First-principles data

Task: estimate the DFT-PBEsol result for BaMn2PBi in I4mm, No. 107 (remark: not the ground state).
Answer: volume of the unit cell 212.3 Å³, number of formula units Z 2 and volume per atom 21.23 Å³

Task: estimate the PET-OMAD-S (machine-learned potential) result for Ga5N2As2Sb in R3m, No. 160.
Answer: cell volume (hexagonal axes, Z = 3) 564.9 Å³ and volume per atom 18.83 Å³

Q: What does MACE-MPA-0 (machine-learned potential) give for V2HfC2 in R-3m, No. 166?
A: The unit cell volume (hexagonal axes) is 173.9 Å³ and the number of atoms in the cell is 15.

Q: What does DFT (r2SCAN) give for Nb2InScO8 in P2, No. 3?
A: The cell volume V (Z = 1) is 142.9 Å³.

Task: estimate the PET-OMat-S (machine-learned potential) result for InAg in P3m1, No. 156.
Answer: volume of the unit cell (Z = 2) 87.23 Å³

Q: What does hybrid DFT (HSE06) give for AlGaAgRu in F-43m, No. 216?
A: The unit cell volume (Z = 4) is 232.4 Å³.

Task: estimate the DFT (r2SCAN) result for Ga2CuTi3 in Cmmm, No. 65.
Answer: volume of the unit cell (12 atoms) 182.4 Å³

Task: estimate the vdW-DF3-opt2 result for Al2Cu2ScCa in P-3m1, No. 164.
Answer: conventional cell volume (Z = 1) 112.2 Å³

Task: estimate the r2SCAN+rVV10 result for thallium monosulfide in P-62m, No. 189.
Answer: cell volume V (12 atoms) 345.8 Å³

Q: What does hybrid DFT (HSE06) give for H4CrO2Br2 in C2/m, No. 12 (remark: doubtful: it relaxed to a cell whose proportions differ from the given one's by over 8%)?
A: The unit cell volume (Z = 2) is 294.4 Å³.

Q: What does DFT-PBE give for PbTaSe2 in P-6m2, No. 187?
A: The volume of the unit cell is 99.77 Å³ and the number of formula units Z is 1.

Task: estimate the DFT (r2SCAN) result for sodium metasilicate in Cmc21, No. 36.
Answer: volume of the conventional unit cell 304.1 Å³ and number of atoms in the cell 24

Q: What does HSE06+D3 give for 2H-tungsten diselenide?
A: The unit-cell volume is 121.3 Å³ and the number of atoms in the cell is 6.

Task: estimate the r2SCAN+U result for neodymium oxytungstate in P2/c, No. 13.
Answer: conventional cell volume 492.5 Å³, number of formula units Z 4 and volume per atom 13.68 Å³

Task: estimate the DFT-PBEsol result for CuTa2CS2 in P3m1, No. 156.
Answer: volume of the conventional unit cell 85.34 Å³, number of atoms in the cell 6 and volume per atom 14.22 Å³

Task: estimate the OFR2 result for InAlCd4Sr2Si2 in C2, No. 5.
Answer: volume of the conventional unit cell 466.4 Å³, number of formula units Z 2 and volume per atom 23.32 Å³

Q: What does revPBE give for Fe3Lu2Si5 in Ibam, No. 72?
A: The cell volume V (40 atoms) is 583.7 Å³.

Q: What does DFT-PBEsol give for CuIrRbCs3C4 in P3m1, No. 156?
A: The volume of the conventional unit cell is 273.4 Å³ and the number of atoms in the cell is 10.

Q: What does LDA+U give for Cu3PSe4 in I-42m?
A: The cell volume is 315.3 Å³ and the number of formula units Z is 2.

Q: What does DFT (r2SCAN) give for RuCu5O4 in P-1, No. 2?
A: The unit-cell volume is 449.2 Å³ and the number of atoms in the cell is 40.

Task: estimate the r2SCAN-L result for GaCuNiSr in R3m, No. 160.
Answer: volume of the conventional unit cell (hexagonal axes, 12 atoms) 241.1 Å³ and volume per atom 20.09 Å³

Q: What does DFT (LDA) give for Al7Mg in R-3m, No. 166?
A: The volume of the conventional unit cell (hexagonal axes) is 394.7 Å³ and the number of atoms in the cell is 24.

Q: What does PET-OMAD-S+D3(BJ) (machine-learned potential) give for delafossite YCuO2 in R-3m, No. 166?
A: The unit cell volume (hexagonal axes) is 177.0 Å³ and the number of formula units Z is 3.

Q: What does DFT (LDA) give for Sn2AlLa in P-3m1, No. 164?
A: The unit-cell volume (8 atoms) is 212.3 Å³.